DFT results

the Nb-W-Mo compound NbW$_{2}$Mo$_{8}$ (C2/m) was studied in r2SCAN, where its ρ × λ (worst axis) equals 9.19 ×10⁻¹⁶ Ω m².
Within DD-r²SCANH with spin-orbit coupling, CsCuZrSe$_{2}$S (Cmcm) is found to have a calculated E$_{g}$ of 1.34 eV.
Within r²SCAN with HSE06 band edges, a lithium-on-strontium substitution in strontium gallium oxide (SrGa$_{2}$O$_{4}$) (P2$_{1}$/c) (at (0.46, 0.74, 0.15) on a 4e lattice site) is found to have a trap level E$_{t}$ − E$_{v}$ (0/-1) of 1.70 eV and a trap depth E$_{c}$ − E$_{t}$ (0/-1) of 3.24 eV.
A vanadium-on-zinc substitution in CdZn$_{4}$Te$_{4}$Se (Imm2) (4d position, fractional coordinates 0, 0.4, 0.03) was studied in r²SCAN+rVV10 with HSE06 band edges, where its emission linewidth at 300 K for electron capture by the +1 charge state equals 0.27 eV.
Within r²SCAN+SOC, monoclinic GeP (remark: The undoped crystal's own electrons and holes change the coefficient by 10 μV/K or more up to 10¹⁹ per cm³ at 900 K, and the second set's often at heavier doping and lower temperature too. Those values hang on the gap, and on giving electrons and holes the same relaxation time. r2SCAN usually makes a gap too narrow. HSE06 gives these bands a gap of 1.10 eV) is found to have an electrical conductivity per relaxation time σ/τ of the undoped material at 600 K of 0.0063 ×10¹⁸ per Ω m s and an electrical conductivity per relaxation time σ/τ of the undoped material at 900 K of 0.13 ×10¹⁸ per Ω m s.
a (10$\bar{1}$)-oriented C$_{12}$H$_{12}$Dy$_{2}$N$_{2}$O$_{16}$ surface (P$\bar{1}$) (terminated by H (out of HO) over H (out of DyH), a half-occupied layer of O, H, O, a half-occupied layer of O, Dy (out of DyH), 2 C, O (out of HO) and H) was studied in r²SCAN+rVV10 (remark: 4f levels left out), where its calculated energy gap at the surface equals 2.75 eV.
the Ta-W-Mo compound TaW$_{2}$Mo$_{5}$ (I4/mmm) was studied in r2SCAN, where its main component V$_{zz}$ of the EFG tensor at Ta equals 1.73 ×10²¹ V/m², its Ta-site field-gradient asymmetry parameter equals 0.00, its abs(C$_{Q}$) for Ta equals 133 MHz, its highest zero-field quadrupole resonance frequency of the Ta nuclei equals 28.5 MHz, its main component V$_{zz}$ of the EFG tensor at W equals -3.92 ×10²¹ V/m² and its W-site field-gradient asymmetry parameter equals 0.39.
the Au-Zn compound AuZn$_{5}$ (P$\bar{6}$2m) was studied in PET-OMAD-S (machine-learned potential), where its volume per atom equals 14.2 A^3/atom.
Within r2SCAN, the V-Co-Ru-Zn compound VCoRuZn (F$\bar{4}$3m) is found to have a reflectance at a wavelength of 450 nm of 69 %, a reflectance at a wavelength of 550 nm of 65 %, a reflectance at a wavelength of 633 nm of 64 % and a reflectance at a wavelength of 650 nm of 64 %.
ordered HgS$_{0.5}$Te$_{0.5}$ (P$\bar{4}$m2) (+1% isotropic strain within the (001) plane) was studied in CHGNet 0.3.0 (machine-learned potential), where its volume per atom equals 31.7 A^3/atom.
Within r²SCAN+SOC, conduction electrons in hexagonal elpasolite Cs$_{2}$NaAlF$_{6}$ is found to have a maximum PF/τ at 300 K of 2.8 ×10¹⁰ W/(m K² s), a maximum PF/τ at 600 K of 7.8 ×10¹⁰ W/(m K² s) and a maximum PF/τ at 900 K of 14 ×10¹⁰ W/(m K² s).
Within r2SCAN, the Ti-Mo-Ni compound TiMoNi$_{6}$ (Pmm2) is found to have a DOS at the Fermi level of 0.76 per eV per atom.